Calculated properties

SrTi2HfO6 (R32)
functional: DFT-PBE
remark: another spin order may be lower
magnetic moment: 1.60 μB per formula unit

Cd3MnAs2I2 (P3m1)
functional: DFT-PBE
remark: another spin order may be lower
magnetic moment: 4.97 μB per formula unit

B5CN4 (No. 12)
functional: DFT (r2SCAN)
magnetic moment: 0.00 μB per formula unit

potassium neodymium telluride (KNdTe2) (No. 166)
functional: WC
remark: other calculations of this phase find no net moment
magnetic moment: 3.0 μB per formula unit

intermetallic Fe2Pt8Ag (No. 12)
functional: DFT (r2SCAN)
magnetic moment: 9.22 μB per formula unit

LiRh2Si2 (P4/mbm)
functional: DFT-PBEsol
magnetic moment: 0.00 μB per formula unit

intermetallic Ta7Mo (No. 65)
functional: DFT (r2SCAN)
magnetic moment: 0.00 μB per formula unit

praseodymium copper silicide (PrCu2Si) (No. 63)
functional: DFT (r2SCAN)
remark: 4f moments left out
magnetic moment: 0.00 μB per formula unit

manganese telluride (Mn3Te4) (No. 166)
functional: rev-vdW-DF2
remark: another spin order may be lower
magnetic moment: 3.76 μB per formula unit

potassium yttrium mercury selenide (KYHgSe3) (No. 63)
functional: r²SCAN+rVV10
magnetic moment: 0.00 μB per formula unit

Bi2MnFeO6 (R3)
functional: DFT (LDA)
remark: another spin order may be lower
magnetic moment: 7.00 μB per formula unit

zirconium tungsten nitride (Zr3WN6) (No. 36)
functional: DFT (r2SCAN)
magnetic moment: 0.00 μB per formula unit

manganese iron boride (MnFe3B4) (No. 15)
functional: HISS
remark: another spin order may be lower
magnetic moment: 10.11 μB per formula unit

samarium cobalt boride (SmCo4B4) (No. 86)
functional: DFT (r2SCAN)
remark: 4f moments left out; the magnetic order is undecided
magnetic moment: 0.00 μB per formula unit

covellite CuS (P63/mmc)
functional: r²SCAN+D4
magnetic moment: 0.00 μB per formula unit

Mg3HgS2Br4 (C2/m)
functional: hybrid DFT (HSE06)
magnetic moment: 0.00 μB per formula unit

cadmium iron oxide (CdFeO2) (No. 123)
functional: RPBE
remark: another spin order may be lower
magnetic moment: 4.05 μB per formula unit

Lu5Os3Ir8B2 (Amm2)
functional: DFT (r2SCAN)
magnetic moment: 0.00 μB per formula unit

spinel MnCr2S4 (Fd-3m)
functional: optB86b-vdW
magnetic moment: 1.00 μB per formula unit

Mn2GaAlO5 (P63/mmc)
functional: DFT (r2SCAN)
magnetic moment: 0.00 μB per formula unit

intermetallic ZrNi3Be2 (No. 189)
functional: DFT (r2SCAN)
magnetic moment: 0.00 μB per formula unit

intermetallic Hf3Cr5 (No. 65)
functional: MGGAC
remark: doubtful; another spin order may be lower
magnetic moment: 5.57 μB per formula unit

BaCoF4 (Cmc21)
functional: revPBE
remark: in its own antiferromagnetic order
magnetic moment: 0.00 μB per formula unit

rubidium uranium plutonium sulfide (Rb2UPu2S6) (No. 12)
functional: r²SCAN+rVV10
magnetic moment: 0.00 μB per formula unit

Rb3BaGd2Lu2O7N (Cm)
functional: r²SCAN+rVV10
magnetic moment: 0.00 μB per formula unit

Ti8CrSb2 (Immm)
functional: DFT (r2SCAN)
magnetic moment: 0.00 μB per formula unit

Ag2Li4S9Sb4 (No. 12)
functional: DFT (r2SCAN)
magnetic moment: 0.00 μB per formula unit

titanium selenide (TiSe2) (No. 166)
functional: r²SCAN+rVV10
magnetic moment: 0.00 μB per formula unit

intermetallic Ce3Sn (No. 221)
functional: DFT-PBE
magnetic moment: 2.93 μB per formula unit

iron arsenide (Fe2As) (No. 129)
functional: HSE06+D3
magnetic moment: 5.92 μB per formula unit

TiZr2Ga2 (P4/mbm)
functional: hybrid DFT (HSE06)
remark: other calculations of this phase find no net moment
magnetic moment: 2.3 μB per formula unit

BiIMn3O24Se7 (No. 1)
functional: hybrid DFT (HSE06)
remark: the magnetic order is undecided
magnetic moment: 0.00 μB per formula unit